r²SCAN predicts that Y4SiAs2Br (I4/mmm) has a magnetic moment of 0.00 μB per formula unit.